When Ba4LaPt3O12 (C2/m) is calculated with r2SCAN meta-GGA, the elastic constant (C44) is 28.7 GPa, the elastic constant (C55) is 42.2 GPa, the elastic constant (C66) is 31.0 GPa, the elastic constant (C15) is 16.5 GPa, the elastic constant (C25) is -0.9 GPa and the elastic constant (C35) is -6.6 GPa.
When p-type carriers in triclinic Ca5(AsO4)3F apatite is calculated with r2SCAN+SOC (remark: The holes are so heavy that they may hop rather than move in bands, which the calculation assumes), the Seebeck coefficient at 600 K (doping 1e+18 per cm³) is 841 μV/K, the Seebeck coefficient at 600 K (doping 1e+19 per cm³) is 642 μV/K, the Seebeck coefficient at 600 K (doping 1e+20 per cm³) is 444 μV/K and the Seebeck coefficient at 600 K (doping 1e+21 per cm³) is 248 μV/K.
We ran r2SCAN meta-GGA on PdP3O9 (Cc) and found that its electron density of states mass is 7.5 m_e, its effective density of conduction states at 300 K is 5.1e+20 per cm³, its distance to the next conduction band of its spin is 0.00 eV, its distance to the conduction bottom of the other spin is 0.42 eV, its hole mass is 5.3 m_e and its hole density of states mass is 4.1 m_e.
We ran r2SCAN+rVV10 on a Ru(0001)/orthorhombic perovskite BaTiO3(010) stack and found that its shortest distance across is 2.01 Å and its interface dipole is 1.50 eV.
We ran r2SCAN shifted to the HSE06 gap on ZnSe (P6_3mc) and found that its refractive index at long wavelengths is 2.46, its electronic permittivity is 6.04, its refractive index at 589 nm is 2.63, its birefringence at long wavelengths is 0.003, its birefringence at 589 nm is 0.002 and its onset of direct absorption at 1 per μm is 2.46 eV. In the lab, ZnSe (F-43m) shows a refractive index of 2.41 (at 10600 nm) and an electronic permittivity of 6.2.
We ran r2SCAN meta-GGA on Cu3Au4 (I4/mmm) and found that its bulk modulus is 154 GPa.
When the YInO3/CaSnO3 heterojunction, pseudomorphic on YInO3(001) is calculated with a dielectric-dependent hybrid+SOC (remark: this method failed a lab check: barrier for electrons), the electron barrier from the first layer into the second is -1.168 eV.
When LaCoNiH6 (P-6m2) is calculated with r2SCAN meta-GGA, the magnetisation is 0.19 T and the spin polarisation at Fermi level is -51 %.
We ran DFT (PBEsol) on chalcopyrite AgInS2 (I-42d) (-1% uniaxial strain along [100]) and found that its lowest optical phonon at the zone centre (negative if imaginary) is 33.07 cm⁻¹.
We ran r2SCAN+U+rVV10 on NiSO4 (P2_1/m) and found that its rms displacement at 298 K (Ni, a) is 0.075 Å, its rms displacement at 298 K (Ni, b) is 0.080 Å, its rms displacement at 298 K (Ni, c) is 0.112 Å, its rms displacement at 298 K (S, a) is 0.064 Å, its rms displacement at 298 K (S, b) is 0.078 Å and its rms displacement at 298 K (S, c) is 0.096 Å.
When CuAu-ordered GaAlN2 (P-4m2) (temperature: 300, grain: 20) is calculated with Boltzmann equation in PET-MAD, on a structure that the potential relaxed and DFT didn't, the share of the lattice thermal conductivity that is tunnelling between modes at 300 K by the Boltzmann equation in a learned potential is 0.00 %, the share of the heat-carrying phonons' scattering that is by four-phonon collisions at 300 K by the Boltzmann equation in a learned potential is 2.0 %, the free path beyond which half of the heat is carried at 300 K by the Boltzmann equation in a learned potential is 298.2 nm, the lattice thermal conductivity along a at 300 K by the Boltzmann equation in a learned potential is 150.03 W/(m K), the lattice thermal conductivity along b at 300 K by the Boltzmann equation in a learned potential is 150.03 W/(m K) and the lattice thermal conductivity along c at 300 K by the Boltzmann equation in a learned potential is 118.58 W/(m K).
When Ir5Ga4Al (P4/mmm) is calculated with r2SCAN meta-GGA, the shear modulus is 53.5 GPa, the Young's modulus is 149 GPa, the Poisson ratio is 0.40, the density is 15.3 g/cm³, the hydrostatic bulk modulus is 240 GPa and the universal anisotropy index is 8.5.